Calculated properties

Y2Co5Ni12 [R-3m, no. 166] / r²SCAN / ρ × λ (worst axis): 15.6 ×10⁻¹⁶ Ω m² / charge-current spin polarization P_j: 72 %
Hf4CoNiAs2 [Pm] / r²SCAN / ρ × λ (worst axis): 34.4 ×10⁻¹⁶ Ω m²
LaMg2Pd4Zn [R-3m] / r²SCAN / ρ × λ (worst axis): 13.7 ×10⁻¹⁶ Ω m²
Ag3Au2Sn [Fddd, no. 70] / r²SCAN / ρ × λ (worst axis): 15.4 ×10⁻¹⁶ Ω m²
ordered Sr0.75Ca0.25Si2 [R32, no. 155] / r²SCAN / ρ × λ (worst axis): 179 ×10⁻¹⁶ Ω m²
CaSn2Sb2 [Cmcm, no. 63] / r2SCAN+rVV10 / ρ × λ (worst axis): 72.2 ×10⁻¹⁶ Ω m²
Ca2Pd5Ga4 [Fmmm, no. 69] / r²SCAN / ρ × λ (worst axis): 30.1 ×10⁻¹⁶ Ω m²
Y2V4Al3C3 [C2/c, no. 15] / r²SCAN / ρ × λ (worst axis): 30.6 ×10⁻¹⁶ Ω m²